First-principles data

Crystal & Space group & Functional & Result \\
\hline
Ca$_2$OsIO$_6$ & C2/m & DFT-r2SCAN & Θ$_{CW}$ -66 K \\
Zn3FeCr8S16 & R3m & DFT-r2SCAN & Θ$_{CW}$ -15 K \\
Sr$_3$Mn$_2$ZrO$_9$ & P$\bar{3}$m1 & DFT-r2SCAN & Θ$_{CW}$ -299 K; maximum spin wave speed c$_{max}$ 15 km/s \\
Sr$_3$ZrV$_2$O$_9$ & C2 & r2SCAN+U & Θ$_{CW}$ 27 K \\
K$_2$CoPt$_2$O$_6$ & C2/m & r2SCAN+U & Θ$_{CW}$ 0.90 K \\
Sr$_2$CoN$_2$ & C2/m & DFT-r2SCAN & Θ$_{CW}$ -820 K \\
Y6IrO12 & R-3 & DFT-r2SCAN & Θ$_{CW}$ -11 K \\
NaGdTi2O6 & Pmn21 & DFT-r2SCAN & Θ$_{CW}$ 0.72 K \\
Sr$_2$Fe$_2$P$_2$N & C2/m & DFT-r2SCAN & Θ$_{CW}$ -1520 K \\
RbCr2PaO8 & C2/m & DFT-r2SCAN & Θ$_{CW}$ 13 K \\
CuFe$_3$(PO$_4$)$_4$ & Pm & r2SCAN+U & Θ$_{CW}$ -194 K \\
CaGd2Po4 & P2/m & r2SCAN+rVV10 & Θ$_{CW}$ -6.7 K \\
AgCoPaO$_4$ & Imma & r2SCAN+U & Θ$_{CW}$ -17 K \\
CoTi$_2$O$_2$(PO$_4$)$_2$ & P2$_1$/c & r2SCAN+U & Θ$_{CW}$ -0.51 K \\
RuScBa$_2$O$_6$ & Fm$\bar{3}$m & DFT-r2SCAN & Θ$_{CW}$ -327 K \\
CaMgMnO$_4$F & C2/c & r2SCAN+U & Θ$_{CW}$ -3.3 K \\